First-principles data

When AgMg2InSe4 (space group No. 8) is calculated with strained cells' stresses (r2SCAN+rVV10), the longitudinal elastic constant cl (input to AMSET) is 66 GPa.